| Compound | Symmetry | System | Theory | Result |
|---|---|---|---|---|
| Na2Ca3Si6O16 | P-1 | Ca vacancy, site 2i at 0.47 0.62 0.62, in the growth that favours it most | r²SCAN with HSE06 band edges | E_f(q = +2, E_F = E_VBM) 3.21 eV; E_f(q = +1, E_F = E_VBM) 3.82 eV; E_f(q = 0, E_F = E_VBM) 4.49 eV; E_f(q = -1, E_F = E_VBM) 5.22 eV; E_f(q = -2, E_F = E_VBM) 7.76 eV |
| monoclinic Au3Ag8 | C2/m | - | r2SCAN meta-GGA | elastic constant C46 0.6 GPa |